Calculated properties

We ran HSE06 on monoclinic ordered Sn0.4Si0.6 in Cm, monoclinic and found that its computed band gap is 0.38 eV.